First-principles data

TiNbVW (F-43m) (at 1.5 GPa) was studied in MACE-MPA-0 (machine-learned potential), where its lowest zone-center optical phonon frequency (negative if imaginary) equals 155.6 cm^-1. Within DFT (r2SCAN), the (101) surface of Y6Ru2In (Immm) (ending in Ru over Y) is found to have a work function φ of 3.4 eV. Within r²SCAN + SOC, p-type conduction in Ba(ClO3)2·H2O (C2/c) (remark: The holes are so heavy that they may hop rather than move in bands, which the calculation assumes) is found to have a Seebeck coefficient S at T = 600 K and doping concentration 1e+18 cm⁻³ of 809 μV K⁻¹, a Seebeck coefficient S at T = 600 K and doping concentration 1e+19 cm⁻³ of 611 μV K⁻¹, a Seebeck coefficient S at T = 600 K and doping concentration 1e+20 cm⁻³ of 412 μV K⁻¹ and a Seebeck coefficient S at T = 600 K and doping concentration 1e+21 cm⁻³ of 212 μV K⁻¹. KHgSnBr5 (C2/c) was studied in r²SCAN+rVV10, where its theoretical smallest direct gap equals 1.80 eV and its theoretical band gap in the presence of spin-orbit coupling equals 1.66 eV. Within r²SCAN+rVV10, against HSE06's band edges, a H interstitial defect in ordered GeTe0.25Se0.75 (R3m) is found to have a depth of the deepest CTL from the closest band edge of 0.09 eV, a donor transition level below the conduction band minimum of 0.28 eV, an acceptor CTL w.r.t. VBM of 0.09 eV and an E_f(H_i⁺, EF = E_VBM) of 1.48 eV. Within DFT (PBEsol), InB2As2Sb (Imm2) is found to have a lowest zone-center optical phonon frequency (negative if imaginary) of 61.64 cm^-1. Tl2BiP2S7 (C2/c) was studied in r²SCANh, where its heat of formation equals -0.5 eV atom⁻¹. As on the Cl site in Ca3AsCl3 (Pm-3m) (at the chemical potential limit most favorable to the defect) was studied in r²SCAN+rVV10 with HSE06 band edges, where its formation energy (EF = Eg/2) equals 1.51 eV. Within r²SCAN with HSE06 band edges, a Sm atom occupying a Lu lattice site in SrLuCuS3 (Cmcm) (at the chemical potential limit most favorable to the defect) is found to have a formation energy (EF = Eg/2) of 0.13 eV. Within DFT (r2SCAN), YMg2Au2 (P21/m) is found to have an Y 4d projected DOS at the Fermi level (states/eV per Y atom) of 0.94 and an Au 5d projected DOS at the Fermi level (states/eV per Au atom) of 0.052. Within DFT (r2SCAN), AgPdSe2 (R3m) is found to have a real permittivity ε′ at 633 nm of -0.13 and an ε2 at 633 nm of 13. Lu6Ni2Sn (Immm) was studied in DFT (r2SCAN), where its Drude plasma frequency equals 1.49 eV, its rms band velocity at the Fermi level equals 1.79 ×10⁵ m/s, its ρλ equals 44.6 ×10⁻¹⁶ Ω m², its minimum plasma frequency equals 1.36 eV, its ωp,max equals 1.63 eV and its ρλ product along the best axis equals 40.5 ×10⁻¹⁶ Ω m². Within DFT (r2SCAN), Zr6Rh7Ga16 (Fm-3m) is found to have a colour parameter L* of 78, a CIELAB red-green coordinate a* of 1, a CIE b* of 2 and a metric chroma C*ab of 2. Within hybrid DFT (HSE06), a C atom occupying a B lattice site adjacent to a N vacancy defect in zinc blende boron nitride (remark: C_B–v_N(-2) can rearrange into a lower defect; the host may rearrange around C_B–v_N(-2); C_B–v_N can rearrange into a lower defect) is found to have a metastable (−1/−2) thermodynamic transition level above the valence band edge of 4.81 eV and a metastable (−1/−2) thermodynamic transition level below the conduction band edge of 0.98 eV. YbZn2Sb2 (P-3m1) was studied in r²SCAN + SOC (remark: The undoped crystal's own electrons and holes change the coefficient by 10 μV/K or more up to 10²¹ per cm³ at 300 K, up to 10²¹ at 600 K and up to 10²¹ at 900 K, and the second set's often at heavier doping and lower temperature too. Those values, of which some even have their sign reversed, hang on the overlap, and on giving electrons and holes the same relaxation time. r2SCAN can close a real gap), where its intrinsic a-axis thermopower at room temperature equals -49 μV K⁻¹, its intrinsic a-axis thermopower at 600 K equals -65 μV K⁻¹, its intrinsic a-axis thermopower at 900 K equals -73 μV K⁻¹, its thermopower S (undoped, c direction, 300 K) equals -26 μV K⁻¹, its thermopower S (undoped, c direction, 600 K) equals -46 μV K⁻¹ and its thermopower S (undoped, c direction, 900 K) equals -47 μV K⁻¹. Within DFT (r2SCAN), AgZnIn3 (P21/m) is found to have a heat of formation of 0.1 eV atom⁻¹. Within r²SCAN+rVV10, a P-4m2 AlInAs2(001) [zincblende (100)]/P4/nmm SnO(001) junction is found to have a work of separation (WoS) of 0.26 J m-2, a shortest nearest-neighbour distance across the interface of 3.40 Å and an interface dipole Δ of 0.50 eV. The 237Np Mössbauer resonance in K2BaNpTe4 (P2/m) was studied in r²SCAN+rVV10, where its Np isomer shift relative to NpAl2 equals 6 mm/s. Ti3Al (I4/mmm) was studied in DFT (r2SCAN), where its Vzz at the Al nucleus equals 0.37 ×10²¹ V/m², its (Vxx − Vyy)/Vzz at the Al site equals 0.13, its Al quadrupolar coupling constant CQ (absolute value) equals 1.31 MHz and its highest pure quadrupole resonance frequency of aluminum equals 0.393 MHz. Within r²SCAN+rVV10, Tl2InTaCl8 (P2/m) is found to have an average electron effective mass of 0.93 m₀. Within DFT (LDA), Ag2Cu2Al5In3 (Fmm2) is found to have a density of states within about 0.4 eV of the Fermi energy of 0.316 states/eV per atom. Within WC, a Ga atom occupying an In lattice site in Sc3AuIn2 (P4/mmm) (1 in every 8 substituted) (remark: doubtful: it includes the strain energy of another functional's geometry) is found to have a ΔE_sub of -0.2 eV. Within r²SCAN+rVV10, K3Ag2Cl7 (I4/mmm) is found to have an ε2^inter(0.5 eV) of 6.0, an ε2^inter(0.75 eV) of 8.7, an ε2^inter(1 eV) of 8.7, an ε2^inter(1.25 eV) of 4.9, an ε2^inter(1.5 eV) of 1.7 and an ε2^inter(2 eV) of 0.69. A Te atom occupying an As lattice site (site 2 of 3) in Ga4AlP2As3 (Imm2) (1 in every 15 substituted) was studied in PET-MAD-S 1.6+D3(BJ) (machine-learned potential), where its ΔE_sub equals 0.4 eV.